{"formula": "Cu2Hg2Ga2TeS5", "sg": "P1", "xc": "r2SCAN meta-GGA", "lowest zone-centre optic mode frequency (negative when imaginary) [1/cm]": 31.78}
{"formula": "rhombohedral BeCd₂ZnSe₄", "sg": "R3m, rhombohedral", "case": "at the lattice parameters of BeCd₂ZnS₄", "xc": "r2SCAN+D3(BJ)", "mean high-frequency relative permittivity": 6.336, "isotropically averaged refractive index n(λ → ∞)": 2.517}